At the r2SCAN level, InPtV6 in #200 shows an electric field gradient Vzz at V of 1.68 ×10²¹ V/m², a quadrupole asymmetry parameter for vanadium of 0.77, a magnitude of CQ(V) of 2.11 MHz, a highest ν_NQR(V) of 0.424 MHz, an electric field gradient Vzz at In of 0.59 ×10²¹ V/m² and a quadrupole asymmetry parameter for indium of 0.00.